DFT results

1. Ta₃NbW₂Ru₂ in Pmm2, neutral missing Ru atom, 32 atoms per supercell: HSEsol D(E) averaged from about 0.4 eV below to about 0.4 eV above EF 0.364 states/eV per atom
2. Co₂Ga in I4/mmm: r2SCAN Drude plasma energy ħΩ_p 6.77 eV, root-mean-square Fermi velocity 5.52 ×10⁵ m/s, ρλ 8.49 ×10⁻¹⁶ Ω m², lowest free-carrier plasma energy 6.69 eV, largest intraband plasma frequency 6.93 eV, ρ × λ (best axis) 7.90 ×10⁻¹⁶ Ω m²
3. MgZnSi in F-43m: HISS average volume per atom 18.7 A^3/atom
4. LuNi₄B in P6/mmm, Ca as a dilute alloying solute: r2SCAN (remark: it replaces Lu) solution energy referenced to the solute chemical potential at saturation -0.01 eV, volume change 1.5 Å³ per solute atom
5. Sc₄Ni₃Rh in Pmmm: r2SCAN Drude plasma frequency in the a direction 5.2 eV, Drude plasma frequency along b 6.1 eV, c-axis plasma frequency 5.9 eV
6. Zr₂SSe₃ in Pmn2₁, free-standing 2D crystal, 1L: rev-vdW-DF2 (remark: doubtful: it includes the strain energy of another functional's geometry) formation energy -1.38 eV/atom
7. Ga₄SnS₇ in Pc, missing Sn atom: HSE06 (remark: further charges may be stable) ε(0/+2) − Ev 0.67 eV, Ec − ε(0/+2) 2.57 eV, ε(−2/0) − Ev 0.97 eV, Ec − ε(−2/0) 2.27 eV
8. AgCd3 in Fm-3m: r²SCAN, from the Fermi surface average Drude plasma frequency 8.43 eV